Simulation summary

When K2HgCdF6 (No. 14) is calculated with DFT-HSE06, the theoretical least direct gap is 3.90 eV, the theoretical band gap with spin-orbit coupling is 3.82 eV and the theoretical least direct gap with spin-orbit coupling is 3.82 eV.